{"formula": "tetragonal Co₃Ir₃Ni₂Si₄", "sg": "I4̄2m", "xc": "r2SCAN", "conventional cell volume (Z = 2) [Å³]": 315.4}
{"formula": "monoclinic Ge₂V₂O₇", "sg": "C2/c", "xc": "r²SCAN+U", "conventional cell volume [Å³]": 560.6, "number of atoms in the cell": 44}
{"formula": "rhombohedral La₂Co₃Sn", "sg": "R3̄m", "xc": "r2SCAN", "unit cell volume (hexagonal axes, 18 atoms) [Å³]": 360.9}
{"formula": "orthorhombic samarium aluminate", "xc": "r2SCAN", "conventional cell volume (20 atoms) [Å³]": 208.8}
{"formula": "MgZnTe2", "sg": "I-42d", "xc": "r2SCAN", "unit cell volume (16 atoms) [Å³]": 498.2}
{"formula": "hexagonal Zr₃C₂S", "sg": "P6₃/mmc", "xc": "r2SCAN", "unit cell volume (Z = 2) [Å³]": 176.8}
{"formula": "orthorhombic Fr₂S₂", "sg": "Immm", "xc": "r²SCAN+rVV10", "volume of the unit cell [Å³]": 348.2, "number of atoms in the cell": 8}
{"formula": "monoclinic BeCd₄Se₂Te₃", "sg": "Cm", "xc": "PET-OMAD-S (machine-learned potential)", "volume of the conventional unit cell [Å³]": 579.2, "number of formula units Z": 2}